Computed values

1. Cs2LiGaF6 [P-3m1]: PBE magnetic moment 0.00 μB per formula unit
2. LiGaO2 [Pbam]: r²SCAN+rVV10 magnetic moment 0.00 μB per formula unit
3. Ba2FeWO6 [No. 139]: r²SCAN+U magnetic moment 0.00 μB per formula unit
4. cesium tin iodide (CsSnI3) [No. 63]: r2SCAN magnetic moment 0.00 μB per formula unit
5. Rh3Co2 [No. 139]: optB88-vdW (remark: another spin order may be lower) magnetic moment 3.10 μB per formula unit
6. lanthanum monosilicide (LaSi) [No. 141]: revTPSS magnetic moment 0.00 μB per formula unit
7. L12 TaRh3 [No. 221]: PBE+D3 magnetic moment 0.00 μB per formula unit
8. LiLa2VO6 [No. 5]: r2SCAN magnetic moment 0.00 μB per formula unit
9. Ba2RhH6 [No. 139]: r2SCAN magnetic moment 0.00 μB per formula unit
10. Li3Sr3Si2P2 [No. 160]: r2SCAN magnetic moment 0.00 μB per formula unit
11. RuCo3CuAl3 [P4mm]: r²SCAN+rVV10 (remark: another spin order may be lower) magnetic moment 4.33 μB per formula unit
12. Nb4Mo3Co2 [No. 164]: HSE06 (remark: another spin order may be lower) magnetic moment 3.82 μB per formula unit
13. MgCoMnO4 [No. 74]: r²SCAN+U magnetic moment 0.00 μB per formula unit
14. calcium borophosphate (CaBPO5) [No. 152]: r2SCAN magnetic moment 0.00 μB per formula unit
15. Lu4Ir7Ge6 [No. 229]: r2SCAN magnetic moment 0.00 μB per formula unit
16. CeY2I6 [C2/m]: r²SCAN+rVV10 magnetic moment 0.00 μB per formula unit
17. Mn3GaAl5 [No. 129]: r2SCAN magnetic moment 0.00 μB per formula unit
18. FeCoPd2 [No. 47]: PBE (remark: another spin order may be lower) magnetic moment 5.60 μB per formula unit
19. Pr2Mg7Bi6 [P3m1]: r2SCAN (remark: 4f moments left out) magnetic moment 0.00 μB per formula unit
20. TbIrSi [No. 62]: r2SCAN (remark: 4f moments left out) magnetic moment 0.00 μB per formula unit
21. NbV3Te8 [No. 166]: LDA (remark: another spin order may be lower) magnetic moment 2.90 μB per formula unit
22. Na3Mn2USe6 [No. 12]: r2SCAN magnetic moment 11.00 μB per formula unit
23. Fe5CoGe6 [No. 10]: r2SCAN magnetic moment 0.00 μB per formula unit
24. Ta2Ru3Te [No. 139]: r2SCAN magnetic moment 0.00 μB per formula unit
25. Ti3Mn2Rh [P-3m1]: r2SCAN magnetic moment 0.55 μB per formula unit
26. ScTi2O5 [No. 63]: r2SCAN magnetic moment 0.00 μB per formula unit
27. Ba4Cu4Co2O4Se3S [No. 38]: HSE06 (remark: another spin order may be lower) magnetic moment 6.00 μB per formula unit
28. Ta5VPtSb [No. 25]: HSE06 (remark: another spin order may be lower) magnetic moment 2.59 μB per formula unit
29. Fe4Ni3 [No. 2]: r2SCAN magnetic moment 13.4 μB per formula unit
30. bilayer Ruddlesden–Popper La3Co2O7: r²SCAN-L (remark: doubtful; another spin order may be lower) magnetic moment 1.05 μB per formula unit
31. nickel dioxide (NiO2) [No. 58]: r2SCAN magnetic moment 0.00 μB per formula unit
32. BaCaSn2 [No. 11]: r2SCAN magnetic moment 0.00 μB per formula unit